{"formula": "BaCa3H4N4", "sg": "No. 107", "xc": "TPSS", "remark": "doubtful: the cell and its end members may not have kept one structure", "mixing energy relative to BaHN and CaHN in the I4mm structure [meV per atom]": 49.88}